Simulation summary

Task: estimate the r²SCAN result for tetragonal Co3RuNi2Ga6 (#107).
Answer: magnetic moment per atom 0.07 Bohr magnetons per atom

Q: What does HSE06 give for tetragonal BaCdPF (#129)?
A: The calculated Eg (direct) is 1.87 eV.